When AgSc2AsTe2 (space group P-3m1) is calculated with DFT (r2SCAN), the total magnetic moment per formula unit is 0.00 μB.

When Ni3Au3InSn (space group Pmm2) is calculated with LAK (remark: another spin order may be lower), the total magnetic moment per formula unit is 1.57 μB.